| crystal | symmetry | system | expt. | theory | remark | result |
|---|---|---|---|---|---|---|
| Zr2CoNi | Amm2 | - | - | r²SCAN | metallic, and in good metals electrons carry most of the heat | bulk over shear modulus 4.43; longitudinal sound speed 4.86 km/s; transverse sound speed 2.02 km/s; mean sound speed 2.29 km/s; Debye temperature 268 K; minimum lattice thermal conductivity 0.77 W/(m K) |
| D024 Ni3Ti | - | (20-21)-oriented surface, spin polarisation off | - | r2SCAN+rVV10 | - | surface energy 3.04 J/m2 |
| ScNbP2O12S | Cc | - | - | r²SCAN | - | field gradient Vzz (Sc) 4.35 ×10²¹ V/m²; field gradient's asymmetry (Sc) 0.19; quadrupole coupling size (Sc) 23.1 MHz; highest NQR line (Sc) 4.94 MHz; field gradient Vzz (Nb) -8.07 ×10²¹ V/m²; field gradient's asymmetry (Nb) 0.50 |
| a-SiO2 | - | bismuth dopant on a silicon site, site-mean value, ε_F = 0 at VBM, reference phases: bismuth (rhombohedral) and elemental silicon | - | r²SCAN | the same calculation in HSE06 failed its lab check; a learned potential made the glass | formation energy (charge +1) 6.38 eV; formation energy (charge 0) 7.19 eV; formation energy (charge -1) 9.24 eV; formation energy (charge -2) 15.93 eV |
| B19 IrMo | - | - | band gap = 0 eV (a metal, no gap) | r²SCAN | - | calculated band gap with spin-orbit coupling 0.00 eV |
| Ga2MnF6 | C2/c | - | - | r2SCAN+U | - | electrons per atom (filled shells, Mn 3d) 5.1; band centre from the valence band top (filled shells, Mn 3d) -1.45 eV; electrons per atom (filled shells, Ga 4s) 0.7; band centre from the valence band top (filled shells, Ga 4s) -4.93 eV; electrons per atom (filled shells, Ga 4p) 0.9; band centre from the valence band top (filled shells, Ga 4p) -3.75 eV |
| Sc2WO5 | C2/m | - | - | PET-MAD, harmonic, on a structure that the potential relaxed and DFT didn't | - | lowest optical phonon at Γ (negative if imaginary) by a learned potential 141 cm⁻¹; highest phonon at Γ without the LO shift by a learned potential 778 cm⁻¹; lowest phonon among the waves that double the cell (negative if imaginary) by a learned potential 51 cm⁻¹; most imaginary phonon (negative, or 0 if there is none) by a learned potential 0 cm⁻¹; top of the phonon spectrum by a learned potential 778 cm⁻¹; mean phonon frequency by a learned potential 364 cm⁻¹ |
| W3TiB4 | Pmm2 | - | - | GGA-PBEsol | - | phonon-limited resistivity at 300 K 16.3 μΩ cm |
| Pt2ZrHfS8 | C2/m | - | - | vdW-DF | doubtful: it includes the strain energy of another functional's geometry | formation energy -1.13 eV/atom |
| NdGeTaO6 | P312 | - | - | r²SCAN | - | formation energy -2.88 eV/atom |
| Au2AgPd3 | Cmmm | - | - | r²SCAN | - | permittivity at 633 nm (ε1) -6.7; permittivity at 633 nm (ε2) 15 |
| CuI2Br4 | P1 | - | - | r2SCAN+rVV10 | - | energy above hull 78 meV/atom; cohesive energy 1.99 eV/atom; density 4.85 g/cm³; formation energy with spin-orbit coupling -0.146 eV/atom |
| Hf3C2N | Immm | - | - | r²SCAN | - | superconducting gap 0.035 meV; London penetration depth 39 nm; coherence length 4200 nm; Sommerfeld coefficient with phonon enhancement 3.4 mJ/(K² mol of formula units); states of both spins at Fermi level 0.18 per eV per atom; plasma energy 5.8 eV |
| Ti2ZrN | Cmmm | (110)-oriented surface, Ti termination above N | - | r²SCAN | - | work function 3.17 eV |
| SnGa3Rh4 | I4/mmm | - | - | r²SCAN | - | electrons per atom (filled shells, Sn 5s) 1.1; band centre from the Fermi level (filled shells, Sn 5s) -9.09 eV; electrons per atom (filled shells, Sn 5p) 2.4; band centre from the Fermi level (filled shells, Sn 5p) -4.95 eV |
| Hg4S2SeTe | Amm2 | - | - | GGA-PBEsol | - | formation energy -0.17 eV/atom |
| Sn2CuNi | Pmma | - | - | r²SCAN | - | mean Bader basin volume (Ni) 13.5 Å³; mean Bader basin volume (Cu) 12.8 Å³; mean Bader basin volume (Sn) 23.1 Å³ |
| SrNdIO6 | P-31c | - | - | r²SCAN | - | hole mass (in the ab plane) 7.2 m_e; hole mass (along c) 7.0 m_e |
| LiB(OH)4 | Pbca | - | - | r²SCAN | - | elastic constant (C44) 20.8 GPa; elastic constant (C55) 42.0 GPa; elastic constant (C66) 25.6 GPa |
| HgMgTe2 | I-42d | under 1 GPa | - | HSE | - | calculated smallest direct gap 1.671 eV |
| NaAg(CO3)2 | R-3 | - | - | r²SCAN | - | mean electron effective mass 7.60 m_e |
| CuNb2 | P4/nmm | - | - | r²SCAN | - | mean Bader charge (Nb) 0.27 e; mean Bader charge (Cu) -0.54 e |
| SnSb3Te6 | Cm | - | - | r2SCAN+D3(BJ) | - | density of states within about 0.2 eV of the Fermi level 0.328 states/eV per atom |
| Bi7Te | Pnnm | wavelength: 633, thickness: 10 | - | r2SCAN+rVV10 | - | yellowness b* 1; chroma C* 2; share of sunlight that a flat surface absorbs 24 %; transmittance of daylight through a film 10 nm thick 13 %; width of the hyperbolic range of photon energy 0.00 eV; contrast of the reflectance between polarisations at 633 nm 13 points |